First-principles data

NiZnSn (P4/nmm)
functional: DFT (r2SCAN)
average interband ε₂ between 800 and 2500 nm: 23

C$_2$Cr$_3$Ga$_2$Nb (P3m1)
functional: DFT (r2SCAN)
average interband ε₂ between 800 and 2500 nm: 36

COZr$_6$ (P$\bar{3}$1c)
functional: DFT (r2SCAN)
average interband ε₂ between 800 and 2500 nm: 35

Ta2CTe2 (P-3m1)
functional: r2SCAN+rVV10
average interband ε₂ between 800 and 2500 nm: 24

CrIn$_3$Ti$_4$ (P4/mmm)
functional: DFT (r2SCAN)
average interband ε₂ between 800 and 2500 nm: 29

BaAg4Sb2 (P42/mnm)
functional: DFT (r2SCAN)
average interband ε₂ between 800 and 2500 nm: 13

CaIn$_6$Sc$_5$ (Immm)
functional: DFT (r2SCAN)
average interband ε₂ between 800 and 2500 nm: 32

ZrGa2 (I41/amd)
functional: DFT (r2SCAN)
average interband ε₂ between 800 and 2500 nm: 36

B$_2$Cr$_2$Ir (Immm)
functional: DFT (r2SCAN)
average interband ε₂ between 800 and 2500 nm: 34

Al$_3$Rh$_4$Zn (Pmmm)
functional: DFT (r2SCAN)
average interband ε₂ between 800 and 2500 nm: 21

Ca$_2$Ge$_2$Zn (C2/m)
functional: DFT (r2SCAN)
average interband ε₂ between 800 and 2500 nm: 13

Nb2AlSb3 (P-4m2)
functional: DFT (r2SCAN)
average interband ε₂ between 800 and 2500 nm: 17